Computed values

crystal; space group; case; experimental value; functional; remark; result
PdAu3Zn8; P1; -; -; r²SCAN; -; "field gradient Vzz (Pd) -5.97 ×10²¹ V/m²; field gradient's asymmetry (Pd) 0.27; quadrupole coupling size (Pd) 95.3 MHz; highest NQR line (Pd) 28.2 MHz"
SbO(SO4); P-1, No. 2; -; -; r²SCAN; -; "hole mass (at 11° from [110]) 0.73 m_e; hole mass (at 11° from the normal to the ab plane) 1.5 m_e; hole mass (at 15° from [1−10]) 5.2 m_e"
C7H8CuIN2O2; P-1, No. 2; -; -; HSE; -; calculated band gap 2.37 eV
Ti2Co3Al; P4/mmm, No. 123; neutral V_Co (next to 4 Al and 4 Ti), 24-atom host supercell; -; PBEsol+DMFT; -; "largest lasting moment of a d shell in the paramagnet 0.525 μB; largest instantaneous moment of a d shell 1.612 μB"
TiTaAu; P4/nmm, No. 129; -; -; DFT-LDA; -; calculated band gap 0.00 eV
Hf2MoNi; Fm-3m, No. 225; -; -; r²SCAN; -; "mean Bader charge (Hf) 1.23 e; mean Bader charge (Mo) -1.30 e; mean Bader charge (Ni) -1.16 e"
Al4SiC2; R-3m, No. 166; -; -; r²SCAN; -; energy of formation -0.07 eV/atom
Ba3Sr3Sb2N2; P63/mmc, No. 194; H_i, Δμ at the growth limit of lowest defect ΔH_f; -; r2SCAN+rVV10 with HSE06 band edges; -; formation energy with Fermi level at valence band top (charge -1) 1.85 eV
Sr2PrCu2GaO7; Ima2, No. 46; -; -; r2SCAN+U; -; "quadrupole coupling size (Cu) 62.0 MHz; highest NQR line (Cu) 31.0 MHz; field gradient Vzz (Ga) -9.10 ×10²¹ V/m²; field gradient's asymmetry (Ga) 0.11; quadrupole coupling size (Ga) 37.6 MHz; highest NQR line (Ga) 18.8 MHz"
silicon (Si); -; In_Si, Δμ at the growth limit of lowest defect ΔH_f; -; r2SCAN with HSE06 band edges; further charges may be stable; "formation energy with Fermi level at valence band top (charge 0) 1.79 eV; formation energy with Fermi level at valence band top (charge -1) 2.03 eV"
Gd2PdGe2 (001) surface; C2/m, No. 12; -; -; r²SCAN; -; surface energy 1.15 J/m2
Mg2Al2S5; P-3m1, No. 164; temperature: 300 K; -; r2SCAN+rVV10; -; "frequency below which heat is carried (50%) 94 cm-1; frequency below which heat is carried (90%) 187 cm-1"
HfTi2Ni2Pd2As4; Pm, No. 6; electrons; -; r2SCAN + SOC; The undoped crystal's own electrons and holes change the coefficient by 10 μV/K or more up to 10²¹ per cm³ at 300 K, up to 10²¹ at 600 K and up to 10²¹ at 900 K, and the second set's often at heavier doping and lower temperature too. Those values, of which some even have their sign reversed, hang on the overlap, and on giving electrons and holes the same relaxation time. r2SCAN can close a real gap. HSE06 gives these bands no gap; "Seebeck coefficient at 600 K (doping 1e+18 per cm³) 4 μV/K; Seebeck coefficient at 600 K (doping 1e+19 per cm³) 3 μV/K; Seebeck coefficient at 600 K (doping 1e+20 per cm³) -6 μV/K; Seebeck coefficient at 600 K (doping 1e+21 per cm³) -61 μV/K"
CuMnP2O7; C2, No. 5; -; -; r2SCAN+U; -; "quadrupole coupling size (Mn) 67.7 MHz; highest NQR line (Mn) 20.1 MHz; field gradient Vzz (P) 6.43 ×10²¹ V/m²; field gradient's asymmetry (P) 0.14"
Rb2TbScTe4; P2/m, No. 10; Zr_Sc; -; r2SCAN+rVV10 with HSE06 band edges; -; emission width at 300 K (hole capture at charge 0) 0.27 eV
sodium metaphosphate (NaPO3); P-1, No. 2; Li_i, Δμ at the growth limit of lowest defect ΔH_f; -; r2SCAN with HSE06 band edges; further charges may be stable; formation energy with Fermi level at valence band top (charge +1) -2.94 eV
Tl2CdBr4; Pbam, No. 55; -; -; r2SCAN+rVV10; without LO-TO splitting; top optical phonon 172 cm-1
Ho2Ni3B6; Cmmm, No. 65; -; -; r²SCAN; -; "unscreened plasma energy of free electrons 3.33 eV; least unscreened plasma energy over polarisations 2.78 eV; lowest plasmon 18.71 eV; plasmonic quality −ε1/ε2 at 633 nm 0.28; sunlight absorbed by an opaque piece 43 %; daylight through a 10 nm film 29 %"
Ba2V5O9; P4/mmm, No. 123; -; -; r2SCAN+U; -; "states at the Fermi level per eV per atom of its element (Ba 5d) 0.019; states at the Fermi level per eV per atom of its element (V 3d) 0.23; states at the Fermi level per eV per atom of its element (O 2p) 0.036"
ZrNb2Sb; Cmcm, No. 63; -; -; r²SCAN; -; energy of formation -0.45 eV/atom
SrPd3Bi2; C2/m, No. 12; -; -; r²SCAN; -; "states at the Fermi level per eV per atom of its element (Sr 4d) 0.32; states at the Fermi level per eV per atom of its element (Pd 4d) 0.28; states at the Fermi level per eV per atom of its element (Bi 6s) 0.041; states at the Fermi level per eV per atom of its element (Bi 6p) 0.58"
ZrTiTe4; P2/m, No. 10; -; -; PBEsol + SOC; -; "plasma energy 3.0 eV; root mean square Fermi speed 0.45 ×10⁶ m/s; states of both spins at Fermi level 0.46 per eV per atom; electron phonon coupling lambda 0.37; transport electron phonon coupling 0.45; phonon energy below which half of the transport coupling lies 15 meV"
aluminum arsenide (AlAs); -; substitutional vanadium on the aluminum site; -; r2SCAN with HSE06 band edges; -; "transition level above valence band (+1/0) 0.14 eV; transition level below conduction band (+1/0) 1.95 eV; transition level above valence band (0/-1) 1.84 eV; transition level below conduction band (0/-1) 0.25 eV"
Cu6GaAl3; P21/m, No. 11; -; -; r²SCAN; -; energy of formation -0.19 eV/atom
NiTi4(PO4)6; R-3, No. 148; -; -; r2SCAN+U; -; "energy above hull 2 meV/atom; density 3.13 g/cm³"
GaAlAsP; R3m, No. 160; -; -; r2SCAN + SOC; -; undoped Seebeck coefficient (900 K) -302 μV/K
YZrRu2; Fm-3m, No. 225; -; -; r²SCAN; -; "absorption of a small sphere in water (400 to 700 nm) 13 μm²/μm³; absorption of a small sphere in water (700 to 1350 nm) 6.4 μm²/μm³"
Mg3Nb2O8; R-3m; on the lattice of Mg3V2O8; -; r²SCAN; -; static permittivity 8.5
I4/mcm CuAl2(110) on P21/c Ag2SiS3(10-1); -; -; -; r2SCAN+rVV10; this method failed a lab check: work of separation; work of separation 1.14 J/m²
CdSiP2; I-42d; -; Debye temperature 282 K (chalcopyrite); r2SCAN0; -; Debye temperature 406 K
Ta4RhC2; Cmcm; -; -; r²SCAN; -; "interband ε2 (0.5 eV) 80; interband ε2 (0.75 eV) 57; interband ε2 (1 eV) 48; interband ε2 (1.25 eV) 30; interband ε2 (1.5 eV) 26; interband ε2 (2 eV) 23"
CsKMoSe4; P21/m, No. 11; -; -; r2SCAN+rVV10; -; "nearest neighbours (Mo–Se) 2.31 Å; nearest neighbours (K–Se) 3.30 Å; nearest neighbours (Cs–Se) 3.63 Å"